DFT results

Compound; Space group; Case; Theory; VBM depth below vacuum [eV]
ZrTaN3; Pnma; (110) surface; r2SCAN; 6.00
(001) orthorhombic Cs3NaTe4 surface; Immm; -; r2SCAN+rVV10; 2.56
(010) orthorhombic Ag3NbSe2S2 surface; Cmm2; terminated by half a layer of Ag over S, from the bulk band edges; r2SCAN+rVV10; 4.89
(111) wolframite-type gallium tantalate surface; -; terminated by O over O and O, from the bulk band edges; r2SCAN; 7.94
(010) monoclinic Ca5Al2Si3O14 surface; C2/c; terminated by 2 O (out of 8 O) over 6 O (out of 8 O) and Ca, from the bulk band edges; r2SCAN; 6.04
YB3O6; Ibam; (010) surface, ending in B over O, from the bulk band edges; HSE06; 8.57
stannite CuZn2GaSe4; I-42m; (101) surface, ending in half a plane of Cu over Se, from the bulk band edges; r2SCAN; 5.29
(111) HP2-silicon disulfide surface; P21/c; terminated by S over Si and 4 S, from the bulk band edges; r2SCAN; 6.95